[r2SCAN meta-GGA] Sr4CuAuBi2 (P4/mmm): lattice constant a = 5.634 Å, lattice parameter c = 7.930 Å, crystallographic density D_x = 6.788 g/cm^3, ⟨d_NN⟩ = 3.443 Å
[r2SCAN+U] MnTi2NbO8 (Cmmm): incompressibility = 207 GPa
[r2SCAN meta-GGA] ZrRhIn2 (Cmcm): avg. Bader vol. (Zr) = 16.2 Å^3, avg. Bader vol. (Rh) = 21.4 Å^3, avg. Bader vol. (In) = 21.3 Å^3
[r2SCAN meta-GGA] Sr2Mg12Al7 (P-3): reflectivity at 450 nm = 78 %, reflectivity at 550 nm = 76 %, reflectivity at 633 nm = 74 %, reflectivity at 650 nm = 74 %